compound & space group & case & method & doped-site bond distance d$_{avg}$, averaged over the 5 nearest neighbours [Å] & relative change in volume per atom [%] \\
\hline
B$_6$Ba & Pm$\bar{3}$m, #221 & chlorine atom occupying a boron lattice site, with 4.17% chlorine & PBEsol & 2.399 & 5.954 \\